## tetragonal MoO2(001) on a cubic YN(100) substrate
r²SCAN+rVV10 with HSE06 band edges results
remark: this method failed a lab check: a barrier's change between two metals on one substrate
Schottky barrier height for electrons: 0.05 eV
Schottky barrier height for holes: 1.02 eV

## Sc3RuC4 on BeTe(001)
r²SCAN with HSE06 band edges results
remark: this method failed its lab check
Schottky barrier height for electrons: 1.09 eV
Schottky barrier height for holes: 1.32 eV

## orthorhombic Cr3C2(001) on a tetragonal GeO2(100) substrate, lattice match 3
r²SCAN+rVV10 with HSE06 band edges results
remark: this method failed a lab check: a barrier's change between two metals on one substrate
Schottky barrier height for electrons: 0.0955 eV
Schottky barrier height for holes: 3.65 eV

## hexagonal Zr3Al3C5(0001) on a tetragonal AgAlS2(101) substrate
r²SCAN+rVV10 with HSE06 band edges results
remark: this method failed a lab check: a barrier's change between two metals on one substrate
Schottky barrier height for electrons: 1.09 eV
Schottky barrier height for holes: 2.10 eV

## D03 Fe3Si(100) on a tetragonal PbTiO3(100) substrate
r²SCAN+rVV10 with HSE06 band edges results
remark: this method failed a lab check: a barrier's change between two metals on one substrate
Schottky barrier height for electrons: 0.878 eV
Schottky barrier height for holes: 1.98 eV

## Ga on top of SiGe(110)
r²SCAN with HSE06 band edges results
Schottky barrier height for electrons: 0.851 eV
Schottky barrier height for holes: 0.184 eV

## NiSi on Si(111), with segregated Sc
r²SCAN with HSE06 band edges results
remark: this method failed its lab check
Schottky barrier height for electrons: 0.29 eV
Schottky barrier height for holes: 0.82 eV

## Cmcm CaAg(010) on R-3c AlF3(0001)
r²SCAN+rVV10 with HSE06 band edges results
remark: this method failed a lab check: a barrier's change between two metals on one substrate
Schottky barrier height for electrons: 2.61 eV
Schottky barrier height for holes: 8.14 eV

## fcc Cu(110) on a perovskite GdScO3(100) substrate
r²SCAN+rVV10 with HSE06 band edges results
remark: this method failed a lab check: a barrier's change between two metals on one substrate; 4f levels left out
Schottky barrier height for electrons: 2.71 eV
Schottky barrier height for holes: 3.57 eV

## single-layer SnS2 in contact with Co(10-10)
r²SCAN+rVV10 with HSE06 band edges results
remark: the sheet didn't stay whole; this method failed a lab check: a barrier's change between two contacts, against spectra
Schottky barrier height for electrons: 0.816 eV
Schottky barrier height for holes: 1.647 eV

## tetragonal TaTe4(100) on a tetragonal InGaSb2(100) [zincblende (110)] substrate
r²SCAN+rVV10 with HSE06 band edges results
remark: this method failed a lab check: a barrier's change between two metals on one substrate
Schottky barrier height for electrons: 0.329 eV
Schottky barrier height for holes: -0.216 eV

## ErAs on top of diamond(001)
r²SCAN with HSE06 band edges results
remark: this method failed its lab check; 4f levels left out
Schottky barrier height for electrons: 3.76 eV
Schottky barrier height for holes: 1.53 eV

## fcc Pd(100) on a cubic CaS(100) substrate
r²SCAN+rVV10 with HSE06 band edges results
remark: this method failed a lab check: a barrier's change between two metals on one substrate
Schottky barrier height for electrons: 1.32 eV
Schottky barrier height for holes: 2.07 eV

## trigonal NiTe2(0001) on an orthorhombic SrGa2Te4(010) substrate
r²SCAN+rVV10 with HSE06 band edges results
remark: this method failed a lab check: a barrier's change between two metals on one substrate
Schottky barrier height for electrons: 0.587 eV
Schottky barrier height for holes: 0.259 eV

## single-layer ZrS3 in contact with In(101)
r²SCAN+rVV10 with HSE06 band edges results
remark: this method failed a lab check: a barrier's change between two contacts, against spectra
Schottky barrier height for electrons: 0.049 eV
Schottky barrier height for holes: 1.975 eV

## fluorite-type NiSi2(110) on a cubic BP(110) substrate
r²SCAN+rVV10 with HSE06 band edges results
remark: this method failed a lab check: a barrier's change between two metals on one substrate
Schottky barrier height for electrons: 1.21 eV
Schottky barrier height for holes: 0.74 eV